Formula  Space group  Functional  Result
Li$_3$BiO$_4$  P2/c  r2SCAN  cell volume 163.4 Å³; number of formula units Z 2
Y$_2$RuSi  P4/mmm  HSE06  cell volume (4 atoms) 81.90 Å³
PtSeTe  C2/m  PBEsol  cell volume (12 atoms) 270.6 Å³
MgHfRuPt  F-43m  r2SCAN  cell volume (Z = 4) 258.7 Å³
SnSiGe2  Cm  PBEsol  cell volume 593.4 Å³; number of atoms in the cell 24
AlBNP  P3m1  PBE  cell volume (4 atoms) 46.49 Å³
ScNbFe$_4$  F-43m  PET-OMat-S (machine-learned potential)  cell volume 329.3 Å³; number of formula units Z 4
In$_3$Al$_2$BAs$_6$  P3m1  GFN1-xTB (tight binding)  cell volume (12 atoms) 274.1 Å³
Ti$_3$Ir$_2$Pt  P4/mmm  r2SCAN  cell volume 90.54 Å³; number of formula units Z 1
ordered W$_{0.5}$Mo$_{0.5}$S$_2$  Pm  GFN1-xTB (tight binding)  cell volume 103.1 Å³; number of atoms in the cell 6
Cs$_2$HgAsBr$_6$  Fm-3m  r²SCAN+rVV10  cell volume (40 atoms) 1351 Å³
ZnO  -  SevenNet-l3i5 (machine-learned potential)  cell volume (Z = 2) 49.67 Å³; volume per atom 12.42 Å³